DFT results

Within r2SCAN meta-GGA, TiRh4Sc3Te4 (P-43m) is found to have a B0 of 123 GPa.